Simulation summary

When monoclinic FeMo$_{2}$S$_{4}$ [C2/c] is calculated with r2SCAN and HSE06, the strongest infrared line is 173 cm-1, the strongest infrared line's intensity is 245 km/mol, the total infrared intensity is 976 km/mol and the highest polar longitudinal frequency is 447 cm-1.